DFT results

Formula; Symmetry; Theory; Result
IrZn3; Pmmn; DFT-r2SCAN; "Re εr at 633 nm wavelength -0.37; Im(ε) at 633 nm 24"
Sr2CaAl9; R-3m; DFT-r2SCAN; "Re εr at 633 nm wavelength -11; Im(ε) at 633 nm 26"
W2PdPt3; Pmm2; DFT-r2SCAN; "Re εr at 633 nm wavelength 8.0; Im(ε) at 633 nm 27"
BaMgAg2Zn; Imm2; DFT-r2SCAN; "Re εr at 633 nm wavelength -11; Im(ε) at 633 nm 9.8"
Mg12ZnGa3; P4/mmm; DFT-r2SCAN; "Re εr at 633 nm wavelength -29; Im(ε) at 633 nm 17"
SrCaAu3; Cmcm; DFT-r2SCAN; "Re εr at 633 nm wavelength -5.6; Im(ε) at 633 nm 11"
Sr2PdAgIn4; Amm2; DFT-r2SCAN; "Re εr at 633 nm wavelength -1.1; Im(ε) at 633 nm 18"
NiAgSb4; P21/c; DFT-r2SCAN; "Re εr at 633 nm wavelength -10; Im(ε) at 633 nm 34"
UMo13P9; P-6m2; DFT-r2SCAN; Im(ε) at 633 nm 23
LaY2Mg6; P6/mmm; DFT-r2SCAN; "Re εr at 633 nm wavelength -11; Im(ε) at 633 nm 17"
Cu3ScTe4; P-43m; r²SCAN+rVV10; "Re εr at 633 nm wavelength 4.0; Im(ε) at 633 nm 1.5"
Zr2WAl3; R-3m; DFT-r2SCAN; "Re εr at 633 nm wavelength 0.15; Im(ε) at 633 nm 19"